DFT results

Rb2AgNbSe4 (Fddd), interstitial H / r2SCAN+rVV10, against HSE06's band edges / deepest defect level measured from the nearest band edge: 1.17 eV / donor transition level below the conduction band minimum: 1.17 eV / acceptor transition level relative to the valence band maximum: 1.49 eV / defect formation energy of interstitial hydrogen in the +1 charge state for E_F at the top of the valence band: 0.69 eV
ordered Mg₀.₂₅Hg₀.₅Cd₀.₂₅Se (I4̄2m, no. 121), H interstitial / a hydrogen-like model (on r2SCAN+rVV10's band mass) (remark: a hydrogen-like estimate) / deepest defect level measured from the nearest band edge: 0.01 eV / donor transition level below the conduction band minimum: 0.01 eV
InHg₂CuSe₄ (Cm, no. 8), H interstitial / a hydrogen-like model (on r2SCAN+rVV10's band mass) (remark: a hydrogen-like estimate) / deepest defect level measured from the nearest band edge: 0.01 eV / donor transition level below the conduction band minimum: 0.01 eV
MoIn₆O₁₂ (R3̄, no. 148), Se interstitial / r2SCAN, against HSE06's band edges / deepest defect level measured from the nearest band edge: 1.43 eV
ilmenite-type VCuO₃ (R3̄, no. 148), Sc-on-vanadium substitution / r2SCAN, against HSE06's band edges / deepest defect level measured from the nearest band edge: 0.22 eV
Ta₃YN₆ (P2₁/m, no. 11), Se interstitial / r2SCAN, against HSE06's band edges / deepest defect level measured from the nearest band edge: 0.48 eV